1. In₂SrS₂Se₂ (Cccm): PBEsol (remark: without LO-TO splitting) highest zone-center phonon frequency 334 cm-1
2. La₅NSe₄ (I4/mmm): r2SCAN+rVV10 states at the Fermi level 0.46 per eV per atom
3. AgRhBa₃ (P2₁/m): r2SCAN mean Bader charge (Ba) 0.98 e, mean Bader charge (Rh) -1.66 e, mean Bader charge (Ag) -1.29 e
4. La₂Ge₂Si (C2/m): r2SCAN reflectance (450 nm) 47 %, reflectance (550 nm) 50 %, reflectance (633 nm) 52 %, reflectance (650 nm) 52 %
5. LaZnSbO (P4/nmm), (101) surface, ending in Sb over ZnO: r2SCAN surface energy 0.71 J/m2
6. niobium dioxide (I4₁/a), conduction electrons: HSE06 with spin–orbit coupling highest power factor over relaxation time (with a coefficient of at least 100 microvolt per K, 300 K) 13 ×10¹⁰ W/(m K² s)
7. (11-20)-oriented Tc₃ReSc₂ surface (P6₃/mmc): r2SCAN work function 4.16 eV
8. Nb₅Sr₁₀O₁₄N₅ (C2/m): r2SCAN volume 15.1 Å³/atom
9. Nb₃ScCa₄N₈ (R-3m): r2SCAN unscreened plasma energy of free electrons 3.87 eV, least unscreened plasma energy over polarisations 3.37 eV, lowest plasmon 1.46 eV, width of clear window above plasmon 0.70 eV, sunlight absorbed by an opaque piece 63 %, daylight through a 10 nm film 71 %
10. a-Si₀.₈Nb₀.₂O₂.₁ deposited on GaN: r2SCAN (remark: a learned potential made the glass) insulator density 2.675 g/cm³, insulator's optical permittivity 2.501
11. In₂Ca₂S₅, two-dimensional structure, parallel bilayer, S-on-In stacking: rVV10 binding energy of the two layers 0.323 J/m²
12. Ga2TeSe2 (P1): WC (remark: doubtful: it includes the strain energy of another functional's geometry) energy of mixing from Ga2Se3 and Ga2Te3 in the Cc structure 11.00 meV/atom
13. PuNaCl₄ (P4/mmm): r2SCAN+rVV10 hole mass (in the ab plane) 2.6 m_e
14. Al₃AgSb₂Te₂ (P-4m2): a model fitted to full electron-phonon transport (PBEsol, on bands fitted to HSE06's, with spin-orbit coupling) best power factor with holes, as a mean over directions, by a model fitted to full matrix elements 12 μW/(cm K²)
15. PtRb₂Te₂ (Immm): r2SCAN+rVV10 and r2SCAN electron Frohlich coupling 1.50, electron polaron binding 18 meV, electron polaron mass 0.63 m_e, mean longitudinal polar phonon 11 meV
16. Heusler SnNi₂Li: PBEsol with spin–orbit coupling superconducting temperature at other mu star (0.10) 0.00 K, superconducting temperature at other mu star (0.16) 0.00 K